Computed values

Within r2SCAN+rVV10, the thallium mercury bromide TlHgBr3 (space group P2_1/m, #11) is found to have a formation energy of -0.7 eV per atom.

CaMgSi (space group Pnma) was studied in HSE06+D3, where its formation energy equals -0.5 eV per atom.

Within PBEsol, the potassium sodium sulfide KNaS (space group Pnma, #62) is found to have a formation energy of -0.9 eV per atom.

Within optPBE-vdW, Mg2Cd3SeS4 (space group Cm, #8) is found to have a formation energy of -1.0 eV per atom.